Simulation summary

## Ti2ScN3 in Immm
r²SCAN results
modulus of rigidity: 190 GPa
Young modulus: 461 GPa

## TiCuF6 in P2/c
r²SCAN+U+rVV10 results
modulus of rigidity: 26 GPa
Young modulus: 63 GPa

## ordered In0.5Al0.5Sb in R3m
r²SCAN+rVV10 results
modulus of rigidity: 26.8 GPa
Young modulus: 68.4 GPa
lateral contraction ratio ν: 0.28
ρ: 5.03 g/cm3
bulk modulus of elasticity: 51.2 GPa
elastic anisotropy (universal index): 0.52

## Zn5PtPd2 in I4/mmm
r²SCAN results
modulus of rigidity: 48.3 GPa
Young modulus: 131 GPa
lateral contraction ratio ν: 0.36
ρ: 10.9 g/cm3
bulk modulus of elasticity: 151 GPa
elastic anisotropy (universal index): 1.2

## ZnCuPt2Sc4 in R-3m
r²SCAN results
modulus of rigidity: 46.3 GPa
Young modulus: 123 GPa
lateral contraction ratio ν: 0.33
ρ: 8.23 g/cm3
bulk modulus of elasticity: 120 GPa
elastic anisotropy (universal index): 0.32

## SnAg2Mg in P4/mmm
r²SCAN results
modulus of rigidity: 23.3 GPa
Young modulus: 63.5 GPa
lateral contraction ratio ν: 0.36
ρ: 7.67 g/cm3
bulk modulus of elasticity: 75.0 GPa
elastic anisotropy (universal index): 0.06

## In4GeS4 in Pa-3
r²SCAN results
modulus of rigidity: 19 GPa
Young modulus: 49 GPa

## Pd13B2 in P-1
r²SCAN results
modulus of rigidity: 42 GPa
Young modulus: 116 GPa

## CuC6O4N8H4 in P-1
r²SCAN+rVV10 results
modulus of rigidity: 12.0 GPa
Young modulus: 31.3 GPa
lateral contraction ratio ν: 0.30
ρ: 2.14 g/cm3
bulk modulus of elasticity: 23.6 GPa
elastic anisotropy (universal index): 3.6

## Zn2Au4MgY in R-3m
r²SCAN results
modulus of rigidity: 29.2 GPa
Young modulus: 79.5 GPa
lateral contraction ratio ν: 0.36
ρ: 11.7 g/cm3
bulk modulus of elasticity: 93.7 GPa
elastic anisotropy (universal index): 2.0

## Cr16GaCd6GeAsS31 in Cm
r²SCAN results
modulus of rigidity: 30 GPa
Young modulus: 81 GPa

## AlPt6Pd in P4/mmm
r²SCAN results
modulus of rigidity: 71.3 GPa
Young modulus: 195 GPa
lateral contraction ratio ν: 0.37
ρ: 18.1 g/cm3
bulk modulus of elasticity: 248 GPa
elastic anisotropy (universal index): 0.53